Calculated properties

We ran r²SCAN+rVV10 and HSE06 on Ni(N2H4)3(NO3)2 in P-3c1 and found that its ε_inf is 2.66, its ε_ion is 2.64, its refractive index is 1.63, its refractive index anisotropy (Δn) is 0.104, its R (below Eg) is 0.058 and its electronic polarizability volume is 17.6 Å³ per formula unit.